Simulation summary

1. SmCo2P2 (space group No. 139), -0.8% [001] uniaxial strain: PBEsol+DMFT γ 33.595 mJ/(mol K²)
2. A15 Nb3Si (space group No. 223), +2.4% biaxial (111) strain at constant perpendicular cell length: PBEsol+DMFT γ 14.760 mJ/(mol K²) [observed: unstrained Nb3Si (A15, Pm-3n): Sommerfeld coefficient 24 mJ/(mol K²)]
3. Ti2NiPd5 (space group I4/mmm): PBEsol+DMFT γ 7.760 mJ/(mol K²)
4. FeGaAl (space group No. 107): PBEsol+DMFT γ 1.461 mJ/(mol K²)